In₄GaP₂Sb₃ [R3m, #160] by r2SCAN => volume of the conventional unit cell (hexagonal axes) 900.9 Å³, number of atoms in the cell 30, volume per atom 30.03 Å³
MgIn₂O₄ [Cmce, #64] by PBEsol => volume of the conventional unit cell (Z = 4) 343.5 Å³
Sr₃PtSe₂ [Cmcm, #63] by r2SCAN+rVV10 => volume of the conventional unit cell 698.9 Å³, number of formula units Z 4
Ba₈SnO₆ [Cmcm, #63] by r2SCAN => volume of the conventional unit cell 3080 Å³, number of atoms in the cell 120
PbCdTe₂ [I4/mcm, #140] by MACE-MPA-0 (machine-learned potential) => volume of the conventional unit cell (Z = 4) 498.3 Å³
NaLiGd2Mg2Si2O8F4 [I41/acd] by r2SCAN => volume of the conventional unit cell 1811 Å³, number of formula units Z 8, volume per atom 11.32 Å³
NbZrC₂ [R3̄m, #166] by SevenNet-l3i5 (machine-learned potential) => volume of the conventional unit cell (hexagonal axes) 146.6 Å³, number of atoms in the cell 12
PdCuIn [P3m1, #156] by PBE => volume of the conventional unit cell 98.55 Å³, number of atoms in the cell 6
CaAl₂B₂O₇ [R3̄c, #167] by PBEsol => volume of the conventional unit cell (hexagonal axes, 72 atoms) 943.2 Å³
MoPt [Pmma, #51] by PET-OMAD-S (machine-learned potential) => volume of the conventional unit cell 59.43 Å³, number of formula units Z 2, volume per atom 14.86 Å³
Cu₂Ti₄SbP₅ [Fmm2, #42] by r2SCAN+SOC => volume of the conventional unit cell 736.2 Å³, number of formula units Z 4
Rb₃Sr₂NpS₆ [C2/m, #12] by r2SCAN+rVV10 => volume of the conventional unit cell 703.4 Å³, number of formula units Z 2, volume per atom 29.31 Å³
Hf₂Nb₂Al₃ [P6/mmm, #191] by HSE06 => volume of the conventional unit cell 125.1 Å³, number of formula units Z 1, volume per atom 17.88 Å³
SbAl3P4 [P3m1] by r2SCAN => volume of the conventional unit cell 183.2 Å³, number of atoms in the cell 8, volume per atom 22.90 Å³
Ca₃Au₂AgIn₃ [P6̄2m, #189] by r2SCAN => volume of the conventional unit cell 214.1 Å³, number of atoms in the cell 9
β-K₃AlF₆ by revTPSS => volume of the conventional unit cell (Z = 10) 1566 Å³, volume per atom 15.66 Å³
Ca₂PdRuO₆ [C2/m, #12] by r2SCAN => volume of the conventional unit cell 232.6 Å³, number of formula units Z 2
Cs₂AlBi₂ [Pnma, #62] by r2SCAN+rVV10 => volume of the conventional unit cell 1784 Å³, number of atoms in the cell 40
YRh₂Sn [I4/mmm, #139] by PBEsol => volume of the conventional unit cell 140.8 Å³, number of formula units Z 2, volume per atom 17.60 Å³
LaBiAl₂O₆ [P3̄m1, #164] by PBEsol => volume of the conventional unit cell (Z = 1) 131.0 Å³
BOF [P6₃, #173] by r2SCAN => volume of the conventional unit cell 184.7 Å³, number of formula units Z 6, volume per atom 10.26 Å³
InGa₃N₄ [P4̄m2, #115] by r2SCAN => volume of the conventional unit cell 98.70 Å³, number of formula units Z 1
rock-salt ZrC [Fm-3m] by LDA => volume of the conventional unit cell (8 atoms) 100.0 Å³, volume per atom 12.50 Å³
MgCd₂Hg₂Te₅ [Imm2, #44] by PET-OMat-S (machine-learned potential) => volume of the conventional unit cell 724.0 Å³, number of atoms in the cell 20, volume per atom 36.20 Å³
Sc₃Hf₂ZrIr₆ [Cmmm, #65] by r2SCAN => volume of the conventional unit cell 410.7 Å³, number of atoms in the cell 24
Mn₄FeGe₃ [P3̄1m, #162] by PBE => volume of the conventional unit cell 217.0 Å³, number of atoms in the cell 16
Cs₃NbF₈ [I4̄2m, #121] by r2SCAN => volume of the conventional unit cell (24 atoms) 464.2 Å³
α-LiFe₅O₈ by r2SCAN => volume of the conventional unit cell 571.8 Å³, number of formula units Z 4
half-Heusler HfCoBi by PBEsol => volume of the conventional unit cell (Z = 4) 227.9 Å³
CrCo₅ [Amm2, #38] by MACE-MPA-0 (machine-learned potential) => volume of the conventional unit cell (12 atoms) 129.6 Å³
ordered NaBr₀.₅I₀.₅ [P4/mmm, #123] by PBEsol+D3 => volume of the conventional unit cell 113.6 Å³, number of atoms in the cell 4, volume per atom 28.39 Å³
Sc₄CuAgAu₂ [R3̄m, #166] by r2SCAN => volume of the conventional unit cell (hexagonal axes) 453.8 Å³, number of atoms in the cell 24